Simulation summary

CdMnV₂O₆ [#11]; PBE+U; density: 3.79 g/cm³
PrZn3As3 [P63/mmc]; r2SCAN; density: 6.00 g/cm³; energy above competing phases: -14 meV/atom
AgSb₅S₈ [#2]; r²SCAN+rVV10; density: 4.70 g/cm³; energy above competing phases: 10 meV/atom; cohesive energy: 3.28 eV/atom
CsHgF₃ [#194], non-spin-polarized; r2SCAN; density: 6.36 g/cm³; cohesive energy: 2.92 eV/atom
BaAgP [#194]; r2SCAN; density: 5.84 g/cm³; energy above competing phases: -64 meV/atom; cohesive energy: 3.65 eV/atom
Sr₅Ni₂Sn [#140]; r2SCAN; density: 4.29 g/cm³; cohesive energy: 2.90 eV/atom; states at Fermi level: 0.56 per eV per atom
RbCuS [P63/mmc]; r²SCAN+rVV10; density: 4.39 g/cm³; cohesive energy: 3.49 eV/atom
KPt₂Se₃ [#166]; r2SCAN; density: 7.16 g/cm³; energy above competing phases: -58 meV/atom; cohesive energy: 4.05 eV/atom
VSi₃ [#139]; PBEsol; density: 4.414 g/cm³; mean distance to the nearest neighbour: 2.545 Å; lattice constant a: 3.599 Å; lattice constant c: 7.855 Å; mean distance from the Si site to its 12 nearest neighbours: 2.624 Å
BaSr₂Ca [#216]; r2SCAN; density: 2.68 g/cm³; cohesive energy: 1.90 eV/atom
NaGaGe [#129], non-spin-polarized; r2SCAN; density: 4.25 g/cm³; states at Fermi level: 0.176 per eV per atom
Li2AgUO4 [I4/mmm]; r²SCAN+U; density: 7.30 g/cm³
Zr₂Ir [#140]; r2SCAN; density: 10.19 g/cm³; energy above competing phases: 33 meV/atom; cohesive energy: 6.90 eV/atom; states at Fermi level: 0.97 per eV per atom
ZrNbZn₄ [#216]; r2SCAN; density: 7.88 g/cm³; energy above competing phases: 23 meV/atom; cohesive energy: 3.28 eV/atom; states at Fermi level: 0.48 per eV per atom
AgWF₇ [#146]; r²SCAN+rVV10; density: 6.38 g/cm³; energy above competing phases: -10 meV/atom; cohesive energy: 4.50 eV/atom
scandium sesquichloride [#12]; r2SCAN; density: 2.79 g/cm³; energy above competing phases: 13 meV/atom; cohesive energy: 4.40 eV/atom
aluminum thiophosphate [#82]; r²SCAN+rVV10; density: 2.33 g/cm³; energy above competing phases: -15 meV/atom; cohesive energy: 3.95 eV/atom
LiMnSb [#129]; r²SCAN+rVV10; density: 4.73 g/cm³; energy above competing phases: 25 meV/atom; cohesive energy: 3.10 eV/atom
Li₂Cu₂Nb₅S₁₀ [#8], non-spin-polarized; r²SCAN+rVV10; density: 4.68 g/cm³; cohesive energy: 5.25 eV/atom; states at Fermi level: 0.20 per eV per atom
Mn₂MoN₄ [#227]; r2SCAN; density: 5.89 g/cm³; energy above competing phases: 97 meV/atom; cohesive energy: 4.90 eV/atom; states at Fermi level: 0.36 per eV per atom
tetragonal bismuthyl chloride [#129]; r2SCAN; density: 7.53 g/cm³; cohesive energy: 3.56 eV/atom [measured: density = 7.72 g/cm³ (tetragonal, 298 K)]
ZrAs2O7 [R-3]; PBE; density: 3.24 g/cm³; energy above competing phases: 11 meV/atom; cohesive energy: 5.25 eV/atom
antiperovskite Mn₃PtN [#221]; r2SCAN; density: 9.77 g/cm³; energy above competing phases: -47 meV/atom; cohesive energy: 4.69 eV/atom; states at Fermi level: 0.35 per eV per atom
LiAcGeO₄ [#82]; r2SCAN; density: 6.31 g/cm³; cohesive energy: 5.59 eV/atom